Computed values

LuRbS₂ [R3̄m], 600 K | r²SCAN+rVV10 | median mean free path of heat carriers: 13 nm | median phonon group velocity (heat-carrying modes): 2.0 km/s | median lifetime of heat-carrying phonons: 6.3 ps
BiCeO₂Pu [I4mm] | DFT-r2SCAN | DOS at E_F with SOC: 0.75 per eV per atom
AuZnZr₂ [Cmmm] | HSE03 | lowest optical phonon frequency at Γ (imaginary shown as negative): 80.87 1/cm
AgMg₅S₆ [C2/m] | DFT-r2SCAN | CIELAB lightness L*: 40 | CIE 1976 a* coordinate: 6 | b* value: -3 | CIELAB chroma C*: 6